First-principles data

Li2Be2S3 (C2/c)
functional: r2SCAN
shortest Be–S distance: 2.07 angstrom
shortest Li–S distance: 2.37 angstrom

Dy<sub>2</sub>Co(SO<sub>4</sub>)<sub>2</sub>(TeO<sub>3</sub>)<sub>2</sub> (P-1)
functional: r2SCAN+U
rms displacement u<sub>rms</sub> of O along [100] at T = 298 K: 0.115 angstrom
O rms displacement from equilibrium along b, ⟨u_b²⟩^(1/2), at 298 K: 0.108 angstrom
O c-axis RMS displacement at 298 K: 0.106 angstrom

spodiosite-type Ca<sub>2</sub>(PO<sub>4</sub>)Cl
functional: r2SCAN
effective mass of electrons: 0.57 m0

HgCd4S2Te3 (R3m)
functional: optB86b-vdW
remark: doubtful: it includes the strain energy of another functional's geometry
formation energy per atom: -0.39 eV/atom

SrMgGaAl<sub>2</sub> (Imm2)
functional: r2SCAN
optical absorption per unit volume of a small spherical particle in water between 400 and 700 nm: 12 μm²/μm³
optical absorption per unit volume of a small spherical particle in water between 700 and 1350 nm: 5.2 μm²/μm³

Cs<sub>2</sub>NaGdSb<sub>2</sub> (Ibam)
functional: r2SCAN+rVV10
m<sub>e</sub>* along c: 1.2 m0
effective electron mass in the a direction: 2.0 m0
m<sub>e</sub>*[010]: 10 m0

MgCd7Te8 (F-43m), Te vacancy, site 16e at 0.62 0.62 0.62, in the growth that favours it most
functional: r2SCAN+rVV10 with HSE06 band edges
remark: further charges may be stable
midgap formation energy: 1.76 eV

ScSe<sub>2</sub>S (Cmcm)
functional: r2SCAN+rVV10
interband ε<sub>2</sub> at 3 eV: 6.3
interband ε<sub>2</sub> at 5 eV: 9.2

Ba<sub>2</sub>HfSe<sub>2</sub>S<sub>2</sub> (I4/mmm), p-type carriers
functional: HSE06 + SOC
(PF/τ)_max (300 K, abs(S) ≥ 100 μV/K): 14 ×10¹⁰ W/(m K² s)

Ba<sub>5</sub>(BO<sub>3</sub>)<sub>3</sub>Cl (C222<sub>1</sub>)
functional: r2SCAN
volumetric mass density: 4.82 g/cm³
ΔE vs. competing phases: -14 meV per atom
cohesive energy per atom: 6.14 eV/atom

CaCuO<sub>2</sub> (Cmmm)
functional: r2SCAN+U
total magnetic moment per atom: 0.00 μ_B/atom

Zn<sub>2</sub>SnSe<sub>4</sub> (I-4), Se-on-Zn antisite, growth environment most conducive to this defect, lattice site 2c (0, 0.5, 0.25)
functional: r2SCAN+rVV10 with HSE06 band edges
defect formation energy ΔH<sub>D</sub>,q (q = +2, E<sub>F</sub> = E<sub>V</sub>): 0.71 eV
defect formation energy ΔH<sub>D</sub>,q (q = +1, E<sub>F</sub> = E<sub>V</sub>): 0.92 eV
defect formation energy ΔH<sub>D</sub>,q (q = 0, E<sub>F</sub> = E<sub>V</sub>): 1.55 eV
defect formation energy ΔH<sub>D</sub>,q (q = -1, E<sub>F</sub> = E<sub>V</sub>): 2.95 eV
defect formation energy ΔH<sub>D</sub>,q (q = -2, E<sub>F</sub> = E<sub>V</sub>): 4.53 eV

ordered In<sub>0.75</sub>Al<sub>0.25</sub>P (I-42m), -1.6% biaxial strain parallel to (100)
functional: r2SCAN
cell volume per atom: 23.9 Å³/atom

Y<sub>6</sub>C<sub>2</sub>NS<sub>3</sub> (C2/m)
functional: r2SCAN
plasma frequency ω<sub>p</sub>: 3.36 eV
rms electron group velocity at E<sub>F</sub>: 7.05 ×10⁵ m/s
λ × ρ<sub>0</sub>: 31.6 ×10⁻¹⁶ Ω m²
minimum plasma frequency: 2.96 eV
maximum plasma frequency: 3.68 eV
ρλ product along the best axis: 27.2 ×10⁻¹⁶ Ω m²

amorphous 63.9Al<sub>2</sub>O<sub>3</sub>·36.1SrO
functional: r2SCAN with HSE06's shift
remark: a learned potential made the glass
calculated Tauc gap: 5.322 eV
refractive index at 633 nm: 1.678

Ni<sub>8</sub>Si<sub>2</sub>As (Immm)
functional: r2SCAN
interband ε<sub>2</sub> at 3 eV: 9.4
interband ε<sub>2</sub> at 5 eV: 7.4